DFT results

## orthorhombic LuCrO3 (space group Pnma), (121) facet
the study of a molecule's splitting in DFT (r2SCAN, on a path from the gas that only a learned potential relaxed) results
remark: on (121)
barrier to splitting gaseous H2O in r2SCAN: 0.00 eV

## orthorhombic MoIr2 (space group Pnma), (010) facet
r²SCAN results
remark: on (010), with the saddle 0.33 eV below the gas
barrier to splitting gaseous H2O in r2SCAN: 0.00 eV